DFT results

| Crystal | Symmetry | Method | Average bond length from S to its 3 closest atoms [angstrom] | Average bond length from Te to its 3 closest atoms [angstrom] |
|---|---|---|---|---|
| Mo4 S3 Te5 | Cm, #8 | r2SCAN+rVV10 | 2.413 | 2.722 |